Computed values

Compound, Space group, Case, Functional, Result
Gd2ZnSb4 (gadolinium zinc antimonide), #115, -, r2SCAN+rVV10, energy above hull (E_hull) 0.0 meV/atom; cohesive energy E_c 3.86 eV per atom; DOS at E_F 0.30 per eV per atom; bare electronic specific heat coefficient γ 5.04 mJ/(mol K²); crystal density 7.84 g/cc; formation enthalpy with spin-orbit coupling -0.804 eV per atom
AgAuSn2Te4, P2/m, -, r2SCAN+rVV10, energy above hull (E_hull) 23 meV/atom; cohesive energy E_c 3.16 eV per atom; DOS at E_F 0.32 per eV per atom; bare electronic specific heat coefficient γ 6.08 mJ/(mol K²); crystal density 8.12 g/cc; formation enthalpy with spin-orbit coupling -0.159 eV per atom
TaMoCuPt, Pmmm, -, PET-OMAD-S (machine-learned potential), frequency of the lowest Γ-point optical mode (negative values denote imaginary frequencies) 110.1 cm⁻¹; average linear CTE at 300 K 8.190 ppm/K; Grüneisen constant γ at 300 K 2.072; molar heat capacity at constant pressure and 300 K 96.68 J/(mol K); entropy (298.15 K) 140.52 J/(mol K)
In2AlAs3 (indium aluminum arsenide), #119, -, r2SCAN+rVV10, phonon entropy at 50 K 28.8 J/(mol K); phonon entropy at 100 K 75.6 J/(mol K); phonon entropy at 200 K 153.0 J/(mol K); phonon entropy at 298 K 206.4 J/(mol K); phonon entropy at 600 K 306.6 J/(mol K); phonon entropy at 1000 K 382.2 J/(mol K)
AgCr2S4 (silver chromium sulfide), #227, -, DFT-r2SCAN, energy above hull (E_hull) 5 meV/atom; cohesive energy E_c 3.89 eV per atom; DOS at E_F 0.37 per eV per atom; bare electronic specific heat coefficient γ 6.16 mJ/(mol K²); crystal density 4.33 g/cc
ZrVB2 (zirconium vanadium boride), #38, -, DFT-r2SCAN, energy above hull (E_hull) 142 meV/atom; cohesive energy E_c 6.41 eV per atom; DOS at E_F 0.34 per eV per atom; bare electronic specific heat coefficient γ 3.20 mJ/(mol K²); crystal density 5.97 g/cc
ZrBi, Cmcm, -, DFT-r2SCAN, energy above hull (E_hull) 0.0 meV/atom; cohesive energy E_c 4.46 eV per atom; DOS at E_F 0.62 per eV per atom; bare electronic specific heat coefficient γ 2.94 mJ/(mol K²); crystal density 9.82 g/cc; formation enthalpy with spin-orbit coupling -0.447 eV per atom
intermetallic Co4Ni, #87, -, DFT-r2SCAN, molar heat capacity at constant volume at 50 K 19.5 J/(mol K); molar heat capacity at constant volume at 100 K 66.5 J/(mol K); molar heat capacity at constant volume at 200 K 105.0 J/(mol K); molar heat capacity at constant volume at 298 K 115.0 J/(mol K); molar heat capacity at constant volume at 600 K 122.0 J/(mol K); molar heat capacity at constant volume at 1000 K 124.0 J/(mol K)
ordered Hg0.75Cd0.25Te, #215, -, r2SCAN+rVV10, phonon entropy at 50 K 29.2 J/(mol K); phonon entropy at 100 K 54.8 J/(mol K); phonon entropy at 200 K 86.4 J/(mol K); phonon entropy at 298 K 105.6 J/(mol K); phonon entropy at 600 K 140.2 J/(mol K); phonon entropy at 1000 K 165.6 J/(mol K)
intermetallic Sc4NiRh2Pt, #166, -, DFT-r2SCAN, energy above hull (E_hull) 28 meV/atom; cohesive energy E_c 5.63 eV per atom; DOS at E_F 0.47 per eV per atom; bare electronic specific heat coefficient γ 8.88 mJ/(mol K²); crystal density 7.97 g/cc; formation enthalpy with spin-orbit coupling -0.960 eV per atom
ordered FeSn0.5Ge0.5, #225, -, PBEsol+DMFT, Sommerfeld parameter γ 2.710 mJ/(mol K²)
Cu2InScO4 (copper indium scandium oxide), #12, -, DFT-r2SCAN, frequency of the lowest Γ-point optical mode (negative values denote imaginary frequencies) 70.64 cm⁻¹; average linear CTE at 300 K 2.639 ppm/K; Grüneisen constant γ at 300 K 0.432; molar heat capacity at constant pressure and 300 K 159.36 J/(mol K); entropy (298.15 K) 187.28 J/(mol K)
intermetallic Y2RuFe3, #194, -, PBEsol+DMFT, Sommerfeld parameter γ 78.78 mJ/(mol K²)
Ba3Ag2Sn7, Cmmm, -, DFT-r2SCAN, energy above hull (E_hull) 86 meV/atom; cohesive energy E_c 3.34 eV per atom; DOS at E_F 0.43 per eV per atom; bare electronic specific heat coefficient γ 12.1 mJ/(mol K²); crystal density 6.67 g/cc; formation enthalpy with spin-orbit coupling -0.451 eV per atom
Ni8Te (nickel telluride), #139, "(001) face, 7.2 Å thick layer", PBEsol+DMFT, Sommerfeld parameter γ 184.50 mJ/(mol K²)
BiMn2O2(PO4), Pnma, -, r2SCAN+U, phonon entropy at 50 K 21 J/(mol K); phonon entropy at 100 K 65 J/(mol K); phonon entropy at 200 K 148 J/(mol K); phonon entropy at 298 K 215 J/(mol K); phonon entropy at 600 K 360 J/(mol K); phonon entropy at 1000 K 480 J/(mol K)
CrTiS4, P2/m, -, r2SCAN+rVV10, energy above hull (E_hull) 90 meV/atom; cohesive energy E_c 4.61 eV per atom; DOS at E_F 0.37 per eV per atom; bare electronic specific heat coefficient γ 5.16 mJ/(mol K²); crystal density 3.34 g/cc
intermetallic WNi3, #139, -, DFT-r2SCAN, energy above hull (E_hull) 28 meV/atom; cohesive energy E_c 5.52 eV per atom; DOS at E_F 0.68 per eV per atom; bare electronic specific heat coefficient γ 6.40 mJ/(mol K²); crystal density 12.9 g/cc; formation enthalpy with spin-orbit coupling -0.035 eV per atom
Ti6Mn5Rh, Immm, -, DFT-r2SCAN, energy above hull (E_hull) 6 meV/atom; cohesive energy E_c 4.41 eV per atom; DOS at E_F 0.65 per eV per atom; bare electronic specific heat coefficient γ 18.4 mJ/(mol K²); crystal density 6.70 g/cc
intermetallic Mn2Fe4Ni, #166, -, PBEsol+DMFT, Sommerfeld parameter γ 44.793 mJ/(mol K²)
intermetallic MgAgZn, #74, -, DFT-r2SCAN, energy above hull (E_hull) 0.0 meV/atom; cohesive energy E_c 2.19 eV per atom; DOS at E_F 0.25 per eV per atom; bare electronic specific heat coefficient γ 1.80 mJ/(mol K²); crystal density 6.29 g/cc
Ta6RhSb (tantalum rhodium antimonide), #200, (1+1) SL, PBEsol+DMFT, Sommerfeld parameter γ 23.232 mJ/(mol K²)
Cr3RhB3, Cmcm, -, DFT-r2SCAN, energy above hull (E_hull) 110 meV/atom; cohesive energy E_c 5.20 eV per atom; DOS at E_F 0.32 per eV per atom; bare electronic specific heat coefficient γ 5.18 mJ/(mol K²); crystal density 7.08 g/cc
TiVGe (titanium vanadium germanide), #139, "(001) face, 6.9 Å thick layer", PBEsol+DMFT, Sommerfeld parameter γ 8.319 mJ/(mol K²)
intermetallic RuCo2, #71, -, PBEsol+DMFT, Sommerfeld parameter γ 11.739 mJ/(mol K²)
La2IrAl8, P4/mmm, -, DFT-r2SCAN, energy above hull (E_hull) 115 meV/atom; cohesive energy E_c 4.48 eV per atom; DOS at E_F 0.30 per eV per atom; bare electronic specific heat coefficient γ 7.7 mJ/(mol K²); crystal density 5.11 g/cc; formation enthalpy with spin-orbit coupling -0.500 eV per atom
NiZnAs (nickel zinc arsenide), #216, -, PBEsol+DMFT, Sommerfeld parameter γ 3.150 mJ/(mol K²)
intermetallic Pd8AgGa2, #12, -, DFT-r2SCAN, energy above hull (E_hull) 60 meV/atom; cohesive energy E_c 4.08 eV per atom; DOS at E_F 0.43 per eV per atom; bare electronic specific heat coefficient γ 11.0 mJ/(mol K²); crystal density 10.94 g/cc
LaCu2Zn9, I41/amd, -, DFT-r2SCAN, energy above hull (E_hull) 0.0 meV/atom; cohesive energy E_c 2.37 eV per atom; DOS at E_F 0.23 per eV per atom; bare electronic specific heat coefficient γ 6.6 mJ/(mol K²); crystal density 7.75 g/cc
HfTiP (hafnium titanium phosphide), #189, -, DFT-r2SCAN, energy above hull (E_hull) 35 meV/atom; cohesive energy E_c 5.99 eV per atom; DOS at E_F 0.71 per eV per atom; bare electronic specific heat coefficient γ 5.04 mJ/(mol K²); crystal density 8.91 g/cc; formation enthalpy with spin-orbit coupling -1.178 eV per atom
Lu2CoB6 (lutetium cobalt boride), #55, -, DFT-r2SCAN, energy above hull (E_hull) 0.0 meV/atom; cohesive energy E_c 6.30 eV per atom; DOS at E_F 0.21 per eV per atom; bare electronic specific heat coefficient γ 4.32 mJ/(mol K²); crystal density 8.93 g/cc
intermetallic Zr4RuCu, #65, -, DFT-r2SCAN, energy above hull (E_hull) 23 meV/atom; cohesive energy E_c 5.77 eV per atom; DOS at E_F 0.57 per eV per atom; bare electronic specific heat coefficient γ 8.10 mJ/(mol K²); crystal density 7.64 g/cc